First-principles data

DFT-r2SCAN run on CaCu4Si3 (space group P4/mmm) finished: unit cell volume (8 atoms) = 120.8 Å³
r²SCAN+rVV10 run on Na7TaAs4 (space group Pmn21) finished: unit cell volume (Z = 2) = 561.8 Å³
DFT-r2SCAN run on CaMnPH (space group P4/nmm) finished: unit cell volume (Z = 2) = 126.2 Å³
r²SCAN+U run on NaMn2FeO6 (space group Pnma) finished: unit cell volume (80 atoms) = 808.8 Å³
DFT-r2SCAN run on Ta3V8Al (space group R3m) finished: unit cell volume (hexagonal axes) = 531.4 Å³, number of formula units Z = 3
r²SCAN+U run on MnOsSb2O6 (space group P21/c) finished: unit cell volume = 249.4 Å³, number of atoms in the cell = 20
DFT-r2SCAN run on ordered Sc0.5In0.5N (space group R-3m) finished: unit cell volume (hexagonal axes, 24 atoms) = 287.9 Å³
DFT-PBEsol run on Cu3Au-type TiZn3 finished: unit cell volume (4 atoms) = 57.47 Å³
MACE-MPA-0 (machine-learned potential) run on Na2Li2HfO4 (space group C2/m) finished: unit cell volume (18 atoms) = 222.8 Å³
DFT-PBEsol run on Fe2Au5Si (space group Pbam) (remark: not the ground state) finished: unit cell volume = 247.5 Å³, number of atoms in the cell = 16
SCAN run on alpha-elemental iron finished: unit cell volume (2 atoms) = 23.15 Å³
rev-vdW-DF2 run on HfPt2S5Se (space group P3m1) finished: unit cell volume (Z = 1) = 183.2 Å³, volume per atom = 20.35 Å³
DFT-PBEsol run on Yb6TaO12 (space group R-3) finished: unit cell volume (hexagonal axes) = 715.8 Å³, number of formula units Z = 3
DFT-PBEsol run on CuRu4Ni3 (space group P2/m) finished: unit cell volume = 97.44 Å³, number of formula units Z = 1
SevenNet-l3i5 (machine-learned potential) run on Fe6ZnGe (space group P4/mmm) finished: unit cell volume (8 atoms) = 97.44 Å³, volume per atom = 12.18 Å³
vdW-DF3-opt2 run on Ni2VGa (space group Fm-3m) finished: unit cell volume = 191.2 Å³, number of atoms in the cell = 16